{"formula": "MgCd3HgSe5", "sg": "R3m", "xc": "TASK", "calculated electronic band gap [eV]": 1.3}
{"formula": "SrLa2RhO6", "sg": "P21/c", "xc": "HSE06", "calculated electronic band gap [eV]": 1.7}
{"formula": "Sr4BiP2", "sg": "I-42d, no. 122", "xc": "HSE06", "calculated electronic band gap [eV]": 0.0}
{"formula": "Li3In5O9", "sg": "Cm, no. 8", "xc": "HSE06", "calculated electronic band gap [eV]": 3.0}